crystal, space group, functional, total spin moment [μB per formula unit]
Ba3Pt2Sb3, Cmcm, DFT-r2SCAN, 0.00
C1 Co1 Rh2 Y1, P4/mmm, DFT-r2SCAN, 0.00
Ni3 Zn1, Pm-3m, PBEsol+SOC, 1.24
C4H4N8, P21/c, DFT-r2SCAN, 0.00